Simulation summary

compound	space group	functional	p-type doping limit above the VBM [eV]	depth of the n-type pinning level below the bottom of the conduction band [eV]	lesser of the p-type doping limit above E_V and the n-type doping limit below E_C [eV]
zinc-blende ZnS	F-43m, cubic	the study of doping limits (r2SCAN, against HSE06's band edges)	-0.36	0.11	-0.36